Calculated properties

| Crystal | Space group | Functional | Result |
|---|---|---|---|
| tetragonal Y9Mg5Rh4 | P4/mmm, no. 123 | r²SCAN | cell volume 444.2 Å³; number of formula units Z 1; volume per atom 24.68 Å³ |
| La3Tl2Ga | P-3m1 | r²SCAN | conventional cell volume 179.9 Å³; number of formula units Z 1; volume per atom 29.98 Å³ |
| tetragonal Pd4CuNiIn6 | I4/mmm, no. 139 | MACE-MPA-0 (machine-learned potential) | conventional cell volume 416.6 Å³; number of atoms in the cell 24; volume per atom 17.36 Å³ |
| tetragonal SrCuGa6 | P4/mmm, no. 123 | SevenNet-l3i5 (machine-learned potential) | unit cell volume (Z = 1) 157.4 Å³; volume per atom 19.67 Å³ |
| tetragonal CsPbBr3 | I4/mcm, no. 140 | DFT-LDA | unit cell volume 739.8 Å³; number of formula units Z 4 |
| tetragonal Rb2TeO2F4 | I4/m, no. 87 | SCAN | unit cell volume (18 atoms) 336.6 Å³; volume per atom 18.70 Å³ |
| Mg3AuZn2 | P4/mmm | PET-MAD-S 1.6 (machine-learned potential) | cell volume V (6 atoms) 104.0 Å³ |
| trigonal Na2MnN2 | P-3m1, no. 164 | r²SCAN | volume of the unit cell (Z = 1) 69.69 Å³ |
| tetragonal CaZn2Sn2 | P4/nmm, no. 129 | r²SCAN | unit cell volume (10 atoms) 233.5 Å³ |
| trigonal ordered Cd0.5Mg0.5S0.5Se0.5 | P3m1, no. 156 | GGA-PBEsol | volume of the unit cell (4 atoms) 101.4 Å³ |
| monoclinic TaVO5 | P2/m, no. 10 | r²SCAN | unit cell volume (14 atoms) 176.5 Å³ |
| CdTe | - | Stillinger-Weber (force field) | volume of the unit cell (8 atoms) 275.4 Å³; volume per atom 34.43 Å³ |
| V4CoAuC2 | P-6m2 | r²SCAN | unit cell volume 93.36 Å³; number of atoms in the cell 8 |
| Cu2Sb-type MnAlGe | - | r²SCAN | unit-cell volume (Z = 2) 89.04 Å³ |
| Nd3CuGeSe7 | P63 | r2SCAN+rVV10 | unit cell volume 587.8 Å³; number of atoms in the cell 24; volume per atom 24.49 Å³ |
| Li2TlAsSe4 | I-42m | GGA-PBEsol | volume of the unit cell 388.0 Å³; number of formula units Z 2 |